Calculated properties

Within r2SCAN, SmPd2As2 (I4/mmm, no. 139) is found to have a mean interband ε2 from 800 to 2500 nm of 32.

NbWS4 (P2/m, no. 10) was studied in rVV10, where its density of states within about 0.4 eV of the Fermi level equals 0.496 states/eV per atom and its highest zone-centre vibration of the computed cell equals 385.7 cm⁻¹.

Within HSE06 with spin–orbit coupling, WMoS4 (P-3m1) is found to have a undoped conductivity over relaxation time (900 K) of 0.0020 ×10¹⁸ per Ω m s.

Within r2SCAN+rVV10, amorphous As11Te59Se30 (remark: a learned potential made the glass; this method failed its lab check; its conductivities tend to be low) is found to have a Allen-Feldman thermal conductivity at 300 K of 0.130 W/(m K) and a thermal diffusivity at 300 K of 0.110 mm²/s.

Within r2SCAN, BaNiGe (Pnma, no. 62) is found to have a plasma frequency of 1.87 eV, a rms Fermi velocity of 2.22 ×10⁵ m/s, a resistivity times mean free path of 34.8 ×10⁻¹⁶ Ω m², a lowest plasma frequency of 1.33 eV, a highest plasma frequency of 2.36 eV and a resistivity times mean free path along best axis of 25.1 ×10⁻¹⁶ Ω m².

Within r2SCAN, a self-trapped hole in Al5As3S3 (Pmm2, no. 25) (remark: no self-trapped carrier was found) is found to have a trapping energy of 0.00 eV.

Within optB88-vdW, C14H18Ag2Cl4N2 (C2/m, no. 12) is found to have a computed band gap of 0.6 eV.

Within r2SCAN, Ti13Bi3 (Amm2, no. 38) is found to have a states at the Fermi level of 0.57 per eV per atom.